Simulation summary

Q: What does r2SCAN+rVV10 give for SrHo2O4 in Pnma (remark: 4f moments left out)?
A: The net magnetic moment is 0.00 μB/formula unit.

Task: estimate the r2SCAN result for TaVSi in P-62m.
Answer: magnetic moment per formula unit 1.25 μB

Task: estimate the r2SCAN+rVV10 result for Ba₂SeF₂ in I4/mmm, no. 139.
Answer: total magnetization 0.00 μB per formula unit

Task: estimate the r2SCAN+rVV10 result for Ga₂Si₄O₁₁ in P1, no. 1.
Answer: magnetic moment 0.00 μB per formula unit

Q: What does r2SCAN give for Zr₂VB₆ in P6/mmm, no. 191?
A: The magnetic moment is 0.00 μB per formula unit.

Q: What does r2SCAN+U give for Ca2Fe9O13 in C2/m?
A: The net magnetic moment is 0.00 μB per formula unit.

Task: estimate the PBEsol result for Pd₅Co₂Sn in I4/mmm, no. 139 (remark: another spin order may be lower).
Answer: magnetic moment 4.58 μB per formula unit

Q: What does r2SCAN give for Co2WAl2 in I4/mmm (remark: another spin order may be lower)?
A: The magnetic moment per formula unit is 3.90 μB.

Task: estimate the r2SCAN result for Zr₂Cu in I4/mcm, no. 140.
Answer: net moment per formula unit 0.00 μB

Task: estimate the r2SCAN result for Co₄MnO₈ in P2₁/c, no. 14.
Answer: magnetic moment 0.00 μB/formula unit

Task: estimate the r2SCAN result for Mg₂PdPt in P2₁, no. 4.
Answer: total spin moment 0.00 μB per formula unit

Q: What does r2SCAN give for NaCd2OsO6 in P21/c?
A: The magnetic moment per formula unit is 0.00 μB.

Q: What does r2SCAN give for MnPtO₄ in I4₁md, no. 109?
A: The magnetic moment is 0.00 μB per formula unit.

Task: estimate the r2SCAN result for CePt₂Al₂ in P4/nmm, no. 129 (remark: other calculations of this phase find no net moment).
Answer: magnetic moment 1.07 μB per formula unit

Q: What does PBEsol give for Mo₂CH in P4/mmm, no. 123?
A: The total spin moment is 0.00 μB per formula unit.

Q: What does PBEsol give for V₄FeCo₃Pt₂Ni₆ in C2, no. 5 (remark: another spin order may be lower)?
A: The total spin moment is 10.63 μB per formula unit.

Q: What does r2SCAN+rVV10 give for La₂NbReN₆ in Pc, no. 7?
A: The net magnetic moment is 0.00 μB per formula unit.

Q: What does r2SCAN+rVV10 give for MgSiTeO₅ in Cmcm, no. 63?
A: The total magnetic moment per formula unit is 0.00 μB.

Q: What does r2SCAN give for BaLa₂O₄ in P2₁/m, no. 11?
A: The total magnetic moment is 0.00 μB per formula unit.

Task: estimate the HSE06 result for KMn₄AsSe₃ in Amm2, no. 38.
Answer: net magnetic moment 0.00 μB per formula unit

Q: What does r2SCAN give for CuW₂O₆ in P-1, no. 2?
A: The net magnetic moment is 0.00 μB per formula unit.

Q: What does r2SCAN give for Fe₆GeSi in P-6m2, no. 187?
A: The net magnetic moment is 14.84 μB/formula unit.

Q: What does r2SCAN+U give for ZnMnGeO₄ in Pnma, no. 62?
A: The magnetic moment is 0.00 μB/formula unit.

Q: What does r2SCAN+rVV10 give for TiSnTe₂ in R-3m, no. 166?
A: The total spin moment is 0.00 μB per formula unit.